First-principles data

* Ca3MoO6 [P21/c], holes in the valence band: r2SCAN+SOC (remark: The holes are so heavy that they may hop rather than move in bands, which the calculation assumes) Seebeck coefficient S at T = 900 K and doping concentration 1e+18 cm⁻³ 857 μV/K, Seebeck coefficient S at T = 900 K and doping concentration 1e+19 cm⁻³ 659 μV/K, Seebeck coefficient S at T = 900 K and doping concentration 1e+20 cm⁻³ 460 μV/K, Seebeck coefficient S at T = 900 K and doping concentration 1e+21 cm⁻³ 261 μV/K
* γ-tritin tetranitride: r2SCAN crystal density 7.42 g/cc, decomposition energy ΔEd (compound minus competing phases) 89 meV per atom, cohesive energy (E_coh) 4.05 eV/atom; vs lab value: density = 7.42 g/cm³ (γ, spinel)
* cubic Ta(110) with a tetragonal W2B(211) overlayer: r2SCAN+rVV10 ideal work of separation 6.05 J m⁻², shortest nearest-neighbour distance across the interface 2.24 angstrom, contact potential -0.11 eV
* BaGeSi3O9 [P-6c2], Ba-site La: HSE06 E(+1/-1) - E_VBM 4.90 eV, E_CBM - E(+1/-1) 1.10 eV
* TiV2AuN [P4/mmm]: r2SCAN magnetization M 0.00 Bohr magnetons per atom
* Ba2MgSbAs [Cmc21]: r2SCAN+rVV10 and r2SCAN (remark: signs depend on the cell's orientation) piezoelectric charge constant (d15) -3.6 pC/N, piezoelectric charge constant (d24) -16.4 pC/N, piezoelectric charge constant (d31) -4.2 pC/N, piezoelectric charge constant (d32) -27.4 pC/N, piezoelectric charge constant (d33) 42.0 pC/N
* Li8Bi2PdO10 [C2/m], (20-5) surface plane, top layer Li8Bi2PdO10, then Li8Bi2PdO10: r2SCAN surface formation energy 1.13 J m⁻²
* BaSrCuAl [R3m]: r2SCAN+rVV10 plasma frequency 2.75 eV, vF,rms 3.20 ×10⁵ m/s, bulk resistivity × electron mean free path 26.5 ×10⁻¹⁶ Ω m², ħω_p,min 1.84 eV, ωp,max 3.11 eV, resistivity scaling figure of merit ρλ for the best axis 21.5 ×10⁻¹⁶ Ω m²
* K2MnP2S6 [P21/c], (010) surface plane, top layer K, then S: r2SCAN+rVV10 surface formation energy 0.25 J m⁻²
* CoAlO3 [R-3], at 300 K: r2SCAN+U 50% quantile of the κL-weighted phonon frequency distribution 138 1/cm, 90% quantile of the κL-weighted phonon frequency distribution 308 1/cm
* AmOAt [P4/nmm]: r2SCAN+rVV10 theoretical bandgap energy 0.00 eV
* CaMnTa2N4 [Cmcm]: r2SCAN magnitude of the Mn quadrupole coupling constant 18.0 MHz, highest ν_NQR(Mn) 4.93 MHz, zz component of the Ta electric-field-gradient tensor in its principal axis system -8.93 ×10²¹ V/m², electric field gradient asymmetry η at the tantalum nucleus 0.24, magnitude of the Ta quadrupole coupling constant 685 MHz, highest ν_NQR(Ta) 146 MHz
* Ir6Sn5B2 [P-62m]: r2SCAN Fermi-level density of states g(EF) in the presence of SOC 0.20 per eV per atom
* Ti2TaPt5 [Ibam]: r2SCAN zz component of the Ti electric-field-gradient tensor in its principal axis system 0.66 ×10²¹ V/m², electric field gradient asymmetry η at the titanium nucleus 0.48, magnitude of the Ti quadrupole coupling constant 3.97 MHz, highest ν_NQR(Ti) 0.830 MHz, zz component of the Ta electric-field-gradient tensor in its principal axis system 13.3 ×10²¹ V/m²
* AcSc7In8F48 [P-1]: r2SCAN0 mean atomic volume 16.0 Å³/atom
* BaLaCuO4 [I4mm]: r2SCAN E above hull 21 meV per atom, cohesive energy (E_coh) 5.46 eV/atom, crystal density 6.82 g/cc
* MnFe2Si [Fm-3m], -1.5% biaxial strain in the (001) plane: MS-B86bl electronic DOS in a window of about ±0.2 eV centered on the Fermi energy 0.537 states/eV per atom, average Fermi velocity 1.692 10⁵ m/s, spin polarization near EF 99.61 %, maximum local spin moment 2.516 μB, direction-averaged in-plane stress σip (positive for tension) 0.795 GPa
* Sn2Sb2Te5 [P-3m1]: r2SCAN+rVV10 Pugh's ratio B/G 1.50, longitudinal sound velocity 3.25 km/s, shear-wave speed cs 1.93 km/s, mean sound velocity vm 2.14 km/s, Debye temperature θD 200 K, κ_min 0.39 W/mK
* K2NbCl6 [P4/mnc]: r2SCAN+rVV10 saturation magnetization 0.049 T
* β′-molybdic anhydride [P21/c]: r2SCAN peak center of the strongest Raman line 859 1/cm, area fraction of the most intense Raman line in per cent 38, scattering efficiency of the strongest Raman line 5100 ×10⁻⁹ per cm per sr, total Raman scattering efficiency S 13000 ×10⁻⁹ per cm per sr, mean ε∞ 5.48; vs lab value: MoO3 (Pnma): electronic permittivity = 5.7
* RbBaNiIrO6 [R-3m], double counting: following, kelvin: 600: r2SCAN+DMFT at 600 K magnetic-ion character at the poorer band edge in DMFT, set to 0 if gapless or if a wide band determines the gap 0.00 %
* V20Si4C7As [Cmm2]: r2SCAN crystal density 6.09 g/cc, decomposition energy ΔEd (compound minus competing phases) 77 meV per atom, cohesive energy (E_coh) 5.81 eV/atom, total DOS at the Fermi energy 0.41 per eV per atom
* CoInTaSe3 [P21/m]: r2SCAN saturation magnetization 0.099 T, spin polarization P at the Fermi energy -32 %
* TiIrAuZn [P4mm]: r2SCAN σ_abs/V for a small spherical nanoparticle in water at λ = 400–700 nm 13 μm²/μm³, σ_abs/V for a small spherical nanoparticle in water at λ = 700–1350 nm 4.8 μm²/μm³